compound, space group, functional, net spin moment [Bohr magnetons per atom]
tetragonal RuMnLa2Ge2, No. 129, r²SCAN, 0.00
tetragonal KB5C, No. 129, GGA-PBE, 0.00
tetragonal ordered Cd0.5Zn0.5S, No. 122, HSEsol, 0.00
monoclinic AlKGeO4, No. 9, GGA-PBE, 0.00